KNa2BN2 (space group I4/mmm) | r2SCAN | ion-clamped dielectric constant: 3.01 | min. optical phonon freq.: 90 1/cm | max. Gamma-point phonon frequency (incl. LO/TO splitting): 1766 1/cm | vibrational frequency of sodium moving in phase with its own copies: 217 1/cm